Cs<sub>3</sub>CoCl<sub>5</sub> in I4/mcm, #140; r2SCAN+U+rVV10; CBM effective mass 17.00 mₑ